NiCu2Al3 (P-3m1) by r2SCAN meta-GGA => cell volume (Z = 1) 74.67 Å³
AgGaSTe (#160) by rev-vdW-DF2 => volume of the unit cell (hexagonal axes) 289.1 Å³, number of formula units Z 3, volume per atom 24.09 Å³
zinc blende ZnS by r2SCAN meta-GGA => volume of the conventional unit cell (Z = 4) 155.3 Å³, volume per atom 19.41 Å³
Lu4Ir9Ge4 (I4/mmm) by DFT (PBE) => volume of the conventional unit cell 580.7 Å³, number of formula units Z 2
Sc6TeO12 (#148) by HSE06 hybrid DFT => unit cell volume (hexagonal axes, 57 atoms) 645.5 Å³
TiMoN2 (#164) by DFT (PBEsol) => unit cell volume 38.43 Å³, number of formula units Z 1
ordered In0.4Ga0.6As (#5) by SevenNet-l3i5 (machine-learned potential) => unit cell volume (20 atoms) 520.9 Å³
MgCuO2 (P4/mmm) by r2SCAN meta-GGA => volume of the conventional unit cell (4 atoms) 36.81 Å³
Hf2Mn (#139) by AM05 => cell volume 102.7 Å³, number of atoms in the cell 6, volume per atom 17.11 Å³
GaInAsN (#156) by r2SCAN meta-GGA => volume of the conventional unit cell 228.5 Å³, number of formula units Z 3, volume per atom 19.04 Å³
Ag2CdSiS4 (Pmn21) by r2SCAN meta-GGA => unit cell volume 355.5 Å³, number of formula units Z 2
Ti2SnN (#194) by N12 => unit cell volume 112.6 Å³, number of formula units Z 2, volume per atom 14.08 Å³